DFT-r2SCAN run on Zn2Au2O3 [P2/c] finished: total magnetic moment per formula unit = 0.00 μB